Computed values

r2SCAN run on cubic CoGa₁₂U₄ (space group #229) finished: field gradient Vzz (Co) = 0.00 ×10²¹ V/m²
PBEsol run on monoclinic BiSb₃Se₆ (100) (space group #11), 11.4 Å slab finished: surface electron affinity = 4.5 eV
r2SCAN run on orthorhombic GeHg₂Pb₃Te₆ (space group #65) finished: volume = 31 Å³/atom
r²SCAN+U run on triclinic Co₃CuF₁₂Rb₂ (space group #2) finished: formation energy = -2.4 eV/atom
r2SCAN run on Ta2MnSi3 (space group P63/mmc) finished: sizes of spin moments (with spin-orbit coupling, Mn) = 1.15 μB, net spin moment (with spin-orbit coupling) = 1.11 μB per formula unit
r2SCAN run on trigonal Ga₂La₃Mg (space group #164) finished: interband ε2 (0.5 eV) = 51, interband ε2 (0.75 eV) = 32, interband ε2 (1 eV) = 33, interband ε2 (1.25 eV) = 37, interband ε2 (1.5 eV) = 33, interband ε2 (2 eV) = 26
r²SCAN+rVV10 run on orthorhombic BrGaPo (space group #58) finished: energy above hull = 0.0 meV/atom, cohesive energy = 2.90 eV/atom, density = 6.21 g/cm³, formation energy with spin-orbit coupling = -0.527 eV/atom
r2SCAN run on orthorhombic O₂SbSrTe (space group #63) finished: elastic constant (C11) = 97.5 GPa, elastic constant (C12) = 27.5 GPa, elastic constant (C13) = 15.8 GPa, elastic constant (C22) = 52.9 GPa, elastic constant (C23) = 25.4 GPa, elastic constant (C33) = 130 GPa